BaCaMgSe3 in #63 by r2SCAN+rVV10 shifted to the HSE06 gap -> long-wavelength refractive index 2.24, ε_inf 5.01, index of refraction n for 589 nm light 2.35, long-wavelength birefringence 0.012, optical anisotropy Δn (589 nm) 0.012, Abbe number V_d 15
BeN4WZn2 in #31 by r2SCAN shifted to the HSE06 gap -> long-wavelength refractive index 2.49, ε_inf 6.18, index of refraction n for 589 nm light 2.59, long-wavelength birefringence 0.093, optical anisotropy Δn (589 nm) 0.111, Abbe number V_d 20
MgSO3 in R-3 by r2SCAN shifted to the HSE06 gap -> long-wavelength refractive index 1.70, ε_inf 2.89, index of refraction n for 589 nm light 1.72, long-wavelength birefringence 0.005, optical anisotropy Δn (589 nm) 0.006, Abbe number V_d 55
O4SmU in #166 by r2SCAN+U shifted to the HSE06 gap -> long-wavelength refractive index 2.18, ε_inf 4.76, index of refraction n for 589 nm light 2.25, long-wavelength birefringence 0.104, optical anisotropy Δn (589 nm) 0.109, Abbe number V_d 21
Ca3Cu2Mg2Sb4 in #164 by r2SCAN+rVV10 shifted to the HSE06 gap -> long-wavelength refractive index 3.25, ε_inf 10.5, index of refraction n for 589 nm light 4.15, long-wavelength birefringence 0.125, optical anisotropy Δn (589 nm) 0.341, optical absorption edge at 1 μm⁻¹ (direct transitions only) 1.80 eV
KRbSb2Zn2 in #164 by r2SCAN+rVV10 shifted to the HSE06 gap -> long-wavelength refractive index 2.97, ε_inf 8.82, index of refraction n for 589 nm light 3.31, long-wavelength birefringence 1.005, optical anisotropy Δn (589 nm) 1.124, optical absorption edge at 1 μm⁻¹ (direct transitions only) 1.36 eV
Ca6FNSi2 in #225 by r2SCAN shifted to the HSE06 gap -> long-wavelength refractive index 3.54, ε_inf 12.6, index of refraction n for 589 nm light 3.41, optical absorption edge at 1 μm⁻¹ (direct transitions only) 0.67 eV, theoretical energy difference ΔE (absorption onset minus band gap) 0.00 eV, optical absorption edge at 10 μm⁻¹ (direct transitions only) 1.25 eV
Cs2PbGeO4 in Pmmn by r2SCAN shifted to the HSE06 gap -> long-wavelength refractive index 1.88, ε_inf 3.55, index of refraction n for 589 nm light 1.93, long-wavelength birefringence 0.042, optical anisotropy Δn (589 nm) 0.049, Abbe number V_d 24
InO6WY in #102 by r2SCAN shifted to the HSE06 gap -> long-wavelength refractive index 2.12, ε_inf 4.50, index of refraction n for 589 nm light 2.19, long-wavelength birefringence 0.076, optical anisotropy Δn (589 nm) 0.076, Abbe number V_d 23
AcCrO4Sr in #107 by r2SCAN+U shifted to the HSE06 gap -> long-wavelength refractive index 2.05, ε_inf 4.21, index of refraction n for 589 nm light 2.10, long-wavelength birefringence 0.027, optical anisotropy Δn (589 nm) 0.029, Abbe number V_d 34
ordered Sr0.5Ca0.5S3 in #5 by r2SCAN shifted to the HSE06 gap -> long-wavelength refractive index 2.27, ε_inf 5.15, index of refraction n for 589 nm light 2.43, long-wavelength birefringence 0.091, optical anisotropy Δn (589 nm) 0.087, optical absorption edge at 1 μm⁻¹ (direct transitions only) 2.40 eV
RbAuI2Br in C2/m by r2SCAN+rVV10 shifted to the HSE06 gap -> long-wavelength refractive index 3.25, ε_inf 10.6, long-wavelength birefringence 1.765, optical anisotropy Δn (589 nm) 1.205, optical absorption edge at 1 μm⁻¹ (direct transitions only) 0.74 eV
In5NaS8 in #216 by r2SCAN shifted to the HSE06 gap -> long-wavelength refractive index 2.48, ε_inf 6.15, index of refraction n for 589 nm light 2.76, optical absorption edge at 1 μm⁻¹ (direct transitions only) 2.09 eV, theoretical energy difference ΔE (absorption onset minus band gap) 0.73 eV, optical absorption edge at 10 μm⁻¹ (direct transitions only) 2.99 eV
C12H16N4O6S in P21 by r2SCAN+rVV10 shifted to the HSE06 gap -> long-wavelength refractive index 1.75, ε_inf 3.05, index of refraction n for 589 nm light 1.79, long-wavelength birefringence 0.286, optical anisotropy Δn (589 nm) 0.332, Abbe number V_d 24
AlBr4H in #15 by r2SCAN+rVV10 shifted to the HSE06 gap -> long-wavelength refractive index 1.84, ε_inf 3.37, index of refraction n for 589 nm light 1.87, long-wavelength birefringence 0.204, optical anisotropy Δn (589 nm) 0.222, Abbe number V_d 32
Ba2O8SrV2 in #166 by r2SCAN shifted to the HSE06 gap -> long-wavelength refractive index 1.95, ε_inf 3.81, index of refraction n for 589 nm light 1.99, long-wavelength birefringence 0.030, optical anisotropy Δn (589 nm) 0.032, Abbe number V_d 33